Task: estimate the DD-RSH-CAM result for a native Ca interstitial (Ca_i) in tricalcium tungstate (Ca3WO6) (space group P2_1/c, no. 14) (remark: further charges may be stable).
Answer: 0–0 transition energy for hole capture starting from charge state +1 4.67 eV, relaxation energy for hole capture in charge state +1 1.15 eV, mean phonon energy Eph for capture of a hole by the +1 charge state 81 meV, Huang–Rhys factor S (lower bound, hole capture, q = +1) 14.2, classical hole capture barrier (q = +1) 2.70 eV and free-to-bound emission peak (radiative hole capture, initial q = +1) 3.52 eV

Task: estimate the HSE06 result for C11H8FN3O (space group Pc, no. 7).
Answer: theoretical min. direct gap 3.22 eV and theoretical E_gap with SO coupling 3.03 eV

Q: What does PBEsol give for NaAg2InCl6 (space group R3, no. 146)?
A: The theoretical band gap is 1.64 eV.

Q: What does r²SCAN+rVV10 give for GeSi2Se6 (space group C2/c)?
A: The 44 component of the elastic stiffness tensor in Voigt notation is 19.1 GPa, the 55 component of the elastic stiffness tensor in Voigt notation is 21.6 GPa, the 66 component of the elastic stiffness tensor in Voigt notation is 36.1 GPa, the 15 component of the elastic stiffness tensor in Voigt notation is 11.4 GPa, the 25 component of the elastic stiffness tensor in Voigt notation is 6.3 GPa and the 35 component of the elastic stiffness tensor in Voigt notation is -3.7 GPa.